First-principles data

Calculations on CuTiMoS₄ in Imma with DFT (r2SCAN) yield a bulk modulus of 98 GPa.
With r2SCAN+U, we obtain for BaFe₂(SeO₃)₄ in P2/c an energy above hull of 0.0 meV/atom and a density of 4.45 g/cm³.
Calculations on Li3BiI6 in C2 with r2SCAN+rVV10 yield a distance to the next valence band of 0.11 eV.
With DFT (r2SCAN), we obtain for La2Pt4SnSi3 in P-4m2 an interband ε2 (0.5 eV) of 49, an interband ε2 (0.75 eV) of 38, an interband ε2 (1 eV) of 26, an interband ε2 (1.25 eV) of 21, an interband ε2 (1.5 eV) of 19 and an interband ε2 (2 eV) of 12.
Calculations on SrZrO₃ (SZO) in R3̄ with DFT (PBEsol) yield a formation energy of -3.32 eV per atom. Experimentally, SrZrO3 (Pnma) has a formation enthalpy of -1767.3 kJ/mol (298 K).
With DFT (r2SCAN), we obtain for Ba₂RhAuGe in P4/nmm a plasma frequency of 1.65 eV, a rms Fermi velocity of 2.05 ×10⁵ m/s, a resistivity times mean free path of 41.6 ×10⁻¹⁶ Ω m², a lowest plasma frequency of 1.43 eV, a highest plasma frequency of 1.75 eV and a resistivity times mean free path along best axis of 38.5 ×10⁻¹⁶ Ω m².
With hybrid DFT (HSE06), we obtain for Sr5CaBr12 in C2/m a calculated band gap with spin-orbit coupling of 5.44 eV.
Calculations on α-beryllium nitride with DFT (r2SCAN) yield a bulk over shear modulus of 1.13, a longitudinal sound speed of 13.4 km/s, a transverse sound speed of 8.56 km/s, a mean sound speed of 9.41 km/s, a Debye temperature of 1488 K and a minimum lattice thermal conductivity of 4.8 W/(m K).
With r2SCAN+rVV10 with HSE06 band edges, we obtain for a Sb substitutional on Ge in Cu₂CdGeTe₂Se₂ in C2 a unpaired electrons (charge +1) of 0.00 and a unpaired electrons (charge 0) of 1.
With DFT (r2SCAN), we obtain for amorphous SiO2/largely crystalline HfO2 with an oxide layer of 75% Mg and 25% Ga (remark: a learned potential made the glass) a threshold shift of -0.257 V, an added thickness of 1.627 Å and an energy per cation from its crystalline oxide of 0.085 eV.
With hybrid DFT (HSE06), we obtain for CoMn3O8 in P63mc a calculated least direct gap of 2.39 eV.
With DFT (r2SCAN), we obtain for BaTiSeS₂ in C222₁ an interband ε2 (3 eV) of 6.4 and an interband ε2 (5 eV) of 5.5.
Calculations on CsCoScCl₆ in C2 with r2SCAN+U+rVV10 yield a band centre from the valence band top (filled shells, Cl 3p) of -1.68 eV.
Calculations on U₂CoC₂H in Immm with DFT (r2SCAN) yield an interband ε2 (3 eV) of 15 and an interband ε2 (5 eV) of 7.3.
Calculations on Ni₂CuAl in Fm3̄m with DFT (r2SCAN) yield an interband ε2 (3 eV) of 7.1 and an interband ε2 (5 eV) of 7.3.
Calculations on Ag₂BiS₃ in P1̄ with DFT (r2SCAN) (remark: metallic, and in good metals electrons carry most of the heat) yield a bulk over shear modulus of 2.50, a longitudinal sound speed of 3.09 km/s, a transverse sound speed of 1.58 km/s, a mean sound speed of 1.77 km/s, a Debye temperature of 190 K and a minimum lattice thermal conductivity of 0.45 W/(m K).
With DFT (r2SCAN), we obtain for In2SSeTe in Cm an electron effective mass of 0.17 electron masses.
Calculations on the (111) surface of Rh2As in Fm-3m with DFT (r2SCAN) yield a work function of 4.69 eV.
With DFT (r2SCAN), we obtain for BaMgPdSn2 in I-4m2 a quadrupole coupling size (Mg) of 1.44 MHz, a highest NQR line (Mg) of 0.433 MHz, a field gradient Vzz (Pd) of 0.42 ×10²¹ V/m², a field gradient's asymmetry (Pd) of 0.00, a quadrupole coupling size (Pd) of 6.76 MHz and a highest NQR line (Pd) of 2.03 MHz.
With DFT (r2SCAN), we obtain for Ba₃AuIn₃ in C2/m a states at the Fermi level per eV per atom of its element (Ba 5d) of 0.54, a states at the Fermi level per eV per atom of its element (Au 5d) of 0.10, a states at the Fermi level per eV per atom of its element (In 5s) of 0.031 and a states at the Fermi level per eV per atom of its element (In 5p) of 0.79.
With DFT (r2SCAN), we obtain for Hf₂FePdSb₂ in I4̄2d an electron Frohlich coupling of 0.385, an electron polaron binding of 12 meV, an electron polaron mass of 1.0 m_e and a mean longitudinal polar phonon of 32 meV.
Calculations on LaHO (lanthanum oxyhydride) in P4/nmm with r2SCAN+rVV10 yield a bulk modulus of 104 GPa.
With HSE12s, we obtain for the (110) surface of VAgAl2 in P4/mmm (7.8 Å film) (remark: doubtful: it includes the strain energy of another functional's geometry) a surface energy of 1.59 J/m².
Calculations on Na6P4O10·4H2O in P-1 with DFT (r2SCAN) yield a shear modulus of 21.4 GPa, a Young's modulus of 54.7 GPa, a Poisson ratio of 0.28, a density of 2.29 g/cm³, a hydrostatic bulk modulus of 41.2 GPa and a universal anisotropy index of 0.34.
With r2SCAN+SOC, we obtain for n-type conduction in CsLiSO₃·2H₂O in Cm a Seebeck coefficient at 300 K (doping 1e+18 per cm³) of -593 μV/K, a Seebeck coefficient at 300 K (doping 1e+19 per cm³) of -396 μV/K, a Seebeck coefficient at 300 K (doping 1e+20 per cm³) of -207 μV/K and a Seebeck coefficient at 300 K (doping 1e+21 per cm³) of -73 μV/K.
With DFT (r2SCAN), we obtain for Cu2In2TeS3 in C2 a rms displacement at 298 K (Cu, a) of 0.131 Å, a rms displacement at 298 K (Cu, b) of 0.136 Å, a rms displacement at 298 K (Cu, c) of 0.134 Å, a rms displacement at 298 K (In, a) of 0.108 Å, a rms displacement at 298 K (In, b) of 0.108 Å and a rms displacement at 298 K (In, c) of 0.110 Å.
Calculations on Pt4Bi3Sb5 in P-1 with DFT (r2SCAN) yield a volume of 24.4 Å³ per atom.
Calculations on HfIr in P2₁/m with DFT (r2SCAN) yield a mean interband ε2 from 800 to 2500 nm of 30.
Calculations on 3R-MoSSe in R3m (pressure: 2 GPa) with HSE06+D3(BJ) yield a volume of 17.1 Å³ per atom.
Calculations on Sr₂RhIrSn₄ in Amm2 with DFT (r2SCAN) yield a calculated band gap with spin-orbit coupling of 0.00 eV.
Calculations on Ga₃SbN₃As in P3m1 (constrained to the Ga₃AlN₃As lattice) with DFT (PBEsol) (remark: doubtful: this method may have relaxed the cell to another structure than the given one; without LO-TO splitting) yield a highest zone-center phonon of 668 cm⁻¹.
With DFT (r2SCAN), we obtain for ZrFe₄Pt in F4̄3m a formation energy of -0.29 eV per atom.